At the r2SCAN level, Ga₂Al₃SI₉ [P1̄] shows a conventional cell volume of 1202 Å³ and a number of formula units Z of 2.
According to MACE-MPA-0 (machine-learned potential), IrNiCu intermetallic [P3m1] has a conventional cell volume (3 atoms) of 38.03 Å³.
At the r2SCAN+D3(BJ) level, AgC₄As₃ [Ima2] shows a conventional cell volume (Z = 4) of 552.2 Å³.
At the r2SCAN level, Hf₃S₄ (hafnium sulfide) [Cmmm] shows a conventional cell volume of 264.7 Å³ and a number of formula units Z of 2.
According to r2SCAN, Fe₃GaN (iron gallium nitride) [R3̄m] has a conventional cell volume (hexagonal axes) of 167.1 Å³ and a number of formula units Z of 3.
At the r2SCAN level, Pb₆Se₅Te [P3̄m1] shows a conventional cell volume (Z = 1) of 364.1 Å³.
According to r2SCAN, V₅Rh₄Ir intermetallic [P4/mmm] has a conventional cell volume of 135.1 Å³ and a number of formula units Z of 1.
According to PET-MAD-S 1.6+D3(BJ) (machine-learned potential), Ba₆ZrO₈ (barium zirconium oxide) [Fm3̄m] has a conventional cell volume of 1236 Å³, a number of atoms in the cell of 60 and a volume per atom of 20.59 Å³.
According to LDA, Mg₅HgO₆ (magnesium mercury oxide) [C2/m] has a conventional cell volume (24 atoms) of 244.1 Å³.
At the r2SCAN level, MnIr₂Au₂Al intermetallic [P4mm] shows a conventional cell volume (Z = 1) of 90.72 Å³.
At the optB88-vdW level, TiPdPtTe₃Se₃ [R3] shows a conventional cell volume (hexagonal axes) of 689.4 Å³, a number of atoms in the cell of 27 and a volume per atom of 25.53 Å³.
At the PBE+D3 level, thallium(I) oxide [R3̄m] shows a conventional cell volume (hexagonal axes) of 417.2 Å³ and a number of formula units Z of 6.
At the r2SCAN level, Cs₂CdClI₃ [Immm] shows a conventional cell volume of 618.2 Å³, a number of atoms in the cell of 14 and a volume per atom of 44.16 Å³.
According to MACE-MPA-0 (machine-learned potential), Sb₂Ga₂P₃As [Pm] has a conventional cell volume of 224.2 Å³ and a number of formula units Z of 1.
At the OFR2 level, neptunium monosulfide [Fm3̄m] shows a conventional cell volume of 165.5 Å³ and a number of formula units Z of 4.
At the r2SCAN level, LGSe [P4̄m2] shows a conventional cell volume (4 atoms) of 92.09 Å³ and a volume per atom of 23.02 Å³.
According to r2SCAN, Mg₂Pb₃S₄Se [R3̄m] has a conventional cell volume (hexagonal axes, 30 atoms) of 704.7 Å³.
At the PET-MAD-S 1.6 (machine-learned potential) level, LiAuSi2 [P-6m2] shows a conventional cell volume (Z = 1) of 122.7 Å³.
At the PET-OMat-S (machine-learned potential) level, Na₂HgO₂ (sodium mercury oxide) [I4/mmm] shows a conventional cell volume of 161.3 Å³, a number of formula units Z of 2 and a volume per atom of 16.13 Å³.
According to PBEsol, Cd₄ZnHgS₆ (cadmium zinc mercury sulfide) [Cm] has a conventional cell volume (Z = 2) of 573.2 Å³.
At the PET-OMat-S (machine-learned potential) level, TiNb₃CN₃ [P4/mmm] shows a conventional cell volume (Z = 1) of 86.66 Å³ and a volume per atom of 10.83 Å³.
At the PBEsol level, CoPt₂Ni intermetallic [R3m] shows a conventional cell volume (hexagonal axes, Z = 3) of 156.7 Å³.
At the r2SCAN level, magnesium tetraboride [Pnma] shows a conventional cell volume (Z = 4) of 177.6 Å³ and a volume per atom of 8.880 Å³.
At the PBE level, Ni₂PtSi (nickel platinum silicide) [I4/mcm] shows a conventional cell volume of 197.0 Å³, a number of formula units Z of 4 and a volume per atom of 12.31 Å³.